Calculated properties

[r2SCAN with spin–orbit coupling] Na2AgMgBr5 (space group Cmc21): valence-band spin splitting Δv = 0.00 meV, coefficient α of the SOC-induced valence-band spin splitting = 0.12 eV Å, conduction band spin-splitting energy = 0.00 meV
[r2SCAN with spin–orbit coupling] C15H11BrO (space group P-1): valence-band spin splitting Δv = 0.00 meV, coefficient α of the SOC-induced valence-band spin splitting = 0.00 eV Å, conduction band spin-splitting energy = 0.00 meV, spin-splitting parameter α of the conduction band = 0.00 eV Å
[r2SCAN with spin–orbit coupling] C11H16ClN3O6S2 (space group P-1): valence-band spin splitting Δv = 0.00 meV, coefficient α of the SOC-induced valence-band spin splitting = 0.00 eV Å, conduction band spin-splitting energy = 0.00 meV, spin-splitting parameter α of the conduction band = 0.00 eV Å
[r2SCAN with spin–orbit coupling] LiSeH (space group Ama2): valence-band spin splitting Δv = 0.00 meV, conduction band spin-splitting energy = 0.00 meV, spin-splitting parameter α of the conduction band = 0.14 eV Å
[r2SCAN with spin–orbit coupling] Ca5Al2Si2N8 (space group Pbcn): valence-band spin splitting Δv = 0.00 meV, coefficient α of the SOC-induced valence-band spin splitting = 0.00 eV Å, conduction band spin-splitting energy = 0.00 meV, spin-splitting parameter α of the conduction band = 0.00 eV Å
[r2SCAN with spin–orbit coupling] BaMgPF (space group P4/nmm): valence-band spin splitting Δv = 0.00 meV, coefficient α of the SOC-induced valence-band spin splitting = 0.00 eV Å, conduction band spin-splitting energy = 0.00 meV, spin-splitting parameter α of the conduction band = 0.00 eV Å
[r2SCAN with spin–orbit coupling] Mg(XeF2)2(AsF6)2 (space group Pbam): valence-band spin splitting Δv = 0.00 meV, coefficient α of the SOC-induced valence-band spin splitting = 0.00 eV Å, conduction band spin-splitting energy = 0.00 meV, spin-splitting parameter α of the conduction band = 0.00 eV Å
[r2SCAN with spin–orbit coupling] C16H12ClN3S (space group P-1): valence-band spin splitting Δv = 0.00 meV, coefficient α of the SOC-induced valence-band spin splitting = 0.00 eV Å, conduction band spin-splitting energy = 0.00 meV, spin-splitting parameter α of the conduction band = 0.00 eV Å
[r2SCAN with spin–orbit coupling] CaRe3(OH)3S4·3H2O (space group P-3): valence-band spin splitting Δv = 0.00 meV, coefficient α of the SOC-induced valence-band spin splitting = 0.00 eV Å, conduction band spin-splitting energy = 0.00 meV, spin-splitting parameter α of the conduction band = 0.00 eV Å
[r2SCAN with spin–orbit coupling] LaAg(SeO4)2 (space group P-3m1): valence-band spin splitting Δv = 0.00 meV, coefficient α of the SOC-induced valence-band spin splitting = 0.00 eV Å, conduction band spin-splitting energy = 0.00 meV, spin-splitting parameter α of the conduction band = 0.00 eV Å
[r2SCAN with spin–orbit coupling] C7H12AlBCl6N2 (space group P2_1): valence-band spin splitting Δv = 3 meV, conduction band spin-splitting energy = 0.00 meV
[r2SCAN with spin–orbit coupling] NaAlOS (space group Pmc21): valence-band spin splitting Δv = 0.00 meV, conduction band spin-splitting energy = 0.00 meV
[r2SCAN with spin–orbit coupling] Cs2SnBr2Cl2 (space group I4/mmm): valence-band spin splitting Δv = 0.00 meV, coefficient α of the SOC-induced valence-band spin splitting = 0.00 eV Å, conduction band spin-splitting energy = 0.00 meV, spin-splitting parameter α of the conduction band = 0.00 eV Å
[r2SCAN with spin–orbit coupling] Ac2O2(SO4) (space group C2/c): valence-band spin splitting Δv = 0.00 meV, coefficient α of the SOC-induced valence-band spin splitting = 0.00 eV Å, conduction band spin-splitting energy = 0.00 meV, spin-splitting parameter α of the conduction band = 0.00 eV Å
[r2SCAN with spin–orbit coupling] BaBe8As6 (space group R-3): valence-band spin splitting Δv = 0.00 meV, coefficient α of the SOC-induced valence-band spin splitting = 0.00 eV Å, conduction band spin-splitting energy = 0.00 meV, spin-splitting parameter α of the conduction band = 0.00 eV Å
[r2SCAN with spin–orbit coupling] Si2As2O7 (space group P-1): valence-band spin splitting Δv = 0.00 meV, coefficient α of the SOC-induced valence-band spin splitting = 0.00 eV Å, conduction band spin-splitting energy = 0.00 meV, spin-splitting parameter α of the conduction band = 0.00 eV Å
[r2SCAN with spin–orbit coupling] Na2Cu2Zr3S8 (space group C2/m): valence-band spin splitting Δv = 0.00 meV, coefficient α of the SOC-induced valence-band spin splitting = 0.00 eV Å, conduction band spin-splitting energy = 0.00 meV, spin-splitting parameter α of the conduction band = 0.00 eV Å
[r2SCAN with spin–orbit coupling] Re3HS4 (space group C2/m): valence-band spin splitting Δv = 0.00 meV, coefficient α of the SOC-induced valence-band spin splitting = 0.00 eV Å, conduction band spin-splitting energy = 0.00 meV, spin-splitting parameter α of the conduction band = 0.00 eV Å
[r2SCAN with spin–orbit coupling] Rb3TlTe2O8 (space group P-3m1): valence-band spin splitting Δv = 0.00 meV, coefficient α of the SOC-induced valence-band spin splitting = 0.00 eV Å, conduction band spin-splitting energy = 0.00 meV, spin-splitting parameter α of the conduction band = 0.00 eV Å
[r2SCAN with spin–orbit coupling] Ba2Ag2HfSe5 (space group C2/m): valence-band spin splitting Δv = 0.00 meV, coefficient α of the SOC-induced valence-band spin splitting = 0.00 eV Å, conduction band spin-splitting energy = 0.00 meV, spin-splitting parameter α of the conduction band = 0.00 eV Å
[r2SCAN with spin–orbit coupling] Ba6ThO8 (space group Fm-3m): valence-band spin splitting Δv = 0.00 meV, coefficient α of the SOC-induced valence-band spin splitting = 0.00 eV Å, split-off gap in the conduction band = 0.003 eV, conduction band spin-splitting energy = 0.00 meV, spin-splitting parameter α of the conduction band = 0.00 eV Å
[r2SCAN with spin–orbit coupling] K2SrHfTe4 (space group P2/m): valence-band spin splitting Δv = 0.00 meV, coefficient α of the SOC-induced valence-band spin splitting = 0.00 eV Å, conduction band spin-splitting energy = 0.00 meV, spin-splitting parameter α of the conduction band = 0.00 eV Å
[r2SCAN with spin–orbit coupling] CsSrNbO4 (space group P2_1/m): valence-band spin splitting Δv = 0.00 meV, coefficient α of the SOC-induced valence-band spin splitting = 0.00 eV Å, conduction band spin-splitting energy = 0.00 meV, spin-splitting parameter α of the conduction band = 0.00 eV Å
[r2SCAN with spin–orbit coupling] ordered LiTa0.5Nb0.5RuSi (space group P-4m2): valence-band spin splitting Δv = 0.00 meV, conduction band spin-splitting energy = 0.00 meV
[r2SCAN with spin–orbit coupling] CsLiCeO3 (space group Cmcm): valence-band spin splitting Δv = 0.00 meV, coefficient α of the SOC-induced valence-band spin splitting = 0.00 eV Å, conduction band spin-splitting energy = 0.00 meV, spin-splitting parameter α of the conduction band = 0.00 eV Å
[r2SCAN with spin–orbit coupling] C16H11AgF2N3O2P (space group P-1): valence-band spin splitting Δv = 0.00 meV, coefficient α of the SOC-induced valence-band spin splitting = 0.00 eV Å, conduction band spin-splitting energy = 0.00 meV, spin-splitting parameter α of the conduction band = 0.00 eV Å
[r2SCAN with spin–orbit coupling] Rb2Ag(SCN)3 (space group P2_1/c): valence-band spin splitting Δv = 0.00 meV, coefficient α of the SOC-induced valence-band spin splitting = 0.00 eV Å, conduction band spin-splitting energy = 0.00 meV, spin-splitting parameter α of the conduction band = 0.00 eV Å
[r2SCAN with spin–orbit coupling] KCuP2Se5 (space group P2_1/c): valence-band spin splitting Δv = 0.00 meV, coefficient α of the SOC-induced valence-band spin splitting = 0.00 eV Å, conduction band spin-splitting energy = 0.00 meV, spin-splitting parameter α of the conduction band = 0.00 eV Å
[r2SCAN with spin–orbit coupling] Ba2MgO2Cl2 (space group I4/mmm): valence-band spin splitting Δv = 0.00 meV, coefficient α of the SOC-induced valence-band spin splitting = 0.00 eV Å, conduction band spin-splitting energy = 0.00 meV, spin-splitting parameter α of the conduction band = 0.00 eV Å
[r2SCAN with spin–orbit coupling] CsGeSb (space group P3m1): valence-band spin splitting Δv = 230 meV, conduction band spin-splitting energy = 79 meV
[r2SCAN with spin–orbit coupling] CdP2 (space group P2_1/c): valence-band spin splitting Δv = 0.00 meV, coefficient α of the SOC-induced valence-band spin splitting = 0.00 eV Å, conduction band spin-splitting energy = 0.00 meV, spin-splitting parameter α of the conduction band = 0.00 eV Å
[r2SCAN with spin–orbit coupling] K4Al2Nb11O20F (space group I4/mmm): valence-band spin splitting Δv = 0.00 meV, coefficient α of the SOC-induced valence-band spin splitting = 0.00 eV Å, conduction band spin-splitting energy = 0.00 meV, spin-splitting parameter α of the conduction band = 0.00 eV Å